Simulation summary

| Crystal | Symmetry | Functional | Result |
|---|---|---|---|
| AlB2-type molybdenum diboride | - | PBEsol | conventional cell volume (Z = 1) 25.92 Å³ |
| W-Rh compound WRh | P4/mmm | PBEsol | conventional cell volume 29.01 Å³; number of atoms in the cell 2 |
| Y16Hf15MoO56 | R-3m | r2SCAN | conventional cell volume (hexagonal axes) 3419 Å³; number of atoms in the cell 264; volume per atom 12.95 Å³ |
| CuCa3N2O | P4/mmm | HSE06 | conventional cell volume 104.7 Å³; number of atoms in the cell 7 |
| AgPaV2O8 | P-3m1 | r2SCAN | conventional cell volume (Z = 1) 191.9 Å³ |
| ZnI2 | P-4m2 | r2SCAN+rVV10 | conventional cell volume 107.8 Å³; number of formula units Z 1 |
| Sr-Pt-Zn compound SrPt2Zn3 | P6/mmm | r2SCAN | conventional cell volume (18 atoms) 331.2 Å³ |
| ErSBr | Pmmn | r2SCAN+D3(BJ) | conventional cell volume (6 atoms) 170.8 Å³ |
| magnesium cadmium oxide (Mg3Cd2O5) | R-3m | PBE | conventional cell volume (hexagonal axes) 335.0 Å³; number of atoms in the cell 30 |
| cesium potassium strontium silicide (CsKSrSi4) | P213 | r2SCAN | conventional cell volume 878.1 Å³; number of formula units Z 4; volume per atom 31.36 Å³ |
| Nb9VO25 | I-4 | r2SCAN | conventional cell volume 952.0 Å³; number of atoms in the cell 70 |
| Ag-Hg compound Ag3Hg | Pm-3m | vdW-DF-cx | conventional cell volume (4 atoms) 70.51 Å³ |
| NaMgIrH6 | F-43m | PBEsol | conventional cell volume 312.9 Å³; number of atoms in the cell 36 |
| BaB2Se4 | I4/m | r2SCAN+rVV10 | conventional cell volume (Z = 2) 325.9 Å³ |
| MnCo2NiPt4 | Fmm2 | MACE-MPA-0 (machine-learned potential) | conventional cell volume 443.7 Å³; number of atoms in the cell 32 |
| strontium palladium hydride (SrPdH6) | R-3m | WC | conventional cell volume (hexagonal axes, Z = 3) 234.1 Å³ |